Calculated properties

- hafnium tetraiodide (space group C2/c), Zr_{Hf}: r²SCAN+rVV10 with HSE06 band edges number of unpaired electrons per defect of charge 0 0.00, number of unpaired electrons per defect of charge -1 1